DFT results

formula  space group  theory  phonon entropy Sph(50 K) [J/(mol K)]  phonon entropy Sph(100 K) [J/(mol K)]  phonon entropy Sph(200 K) [J/(mol K)]  phonon entropy Sph(298 K) [J/(mol K)]  phonon entropy Sph(600 K) [J/(mol K)]  phonon entropy Sph(1000 K) [J/(mol K)]  experiment
RuGa3  P42/mnm  r²SCAN  13.2  44.8  97.6  134.0  201.2  251.6  -
zirconium platinum germanide ZrPtGe  No. 216  r²SCAN  8.7  32.1  72.6  99.9  150.9  188.7  -
stannite ZnCu2SiS4  No. 121  r²SCAN  23.2  70.4  157.6  223.2  352.8  452.8  -
monoclinic CuF2  -  r²SCAN  5.4  20.1  50.1  73.5  121.5  158.7  standard entropy 77 J/(mol K)
TiVF6  R-3  r2SCAN+U  12.0  47.2  120.8  180.8  305.6  404.8  -
Ti2CN  R-3m  r²SCAN  0.8  7.2  30.4  54.8  112.0  160.0  -
CuCo3P4O16  No. 6  r2SCAN+U  22  86  238  377  698  979  -
KGa(SeO3)2  Pnma  r²SCAN  19  65  152  222  371  492  -
Nb2RuB2  P4/mnc  r²SCAN  3.5  22.0  65.0  101.0  177.5  238.5  -
rosiaite-type SrSb2O6  -  r²SCAN  13.5  45.9  113.4  172.8  305.1  414.0  -
KMnBi  P4/nmm  r2SCAN+rVV10  22.5  56.7  102.6  131.4  183.0  221.1  -
lithium bismuth palladium oxide LiBiPd2O4  No. 129  r²SCAN  16.0  47.2  110.4  164.8  285.6  383.2  -